Computed values

DFT (r2SCAN) gives Mn2FeSi (Pmmm, no. 47) a density ρ of 6.63 g/cc.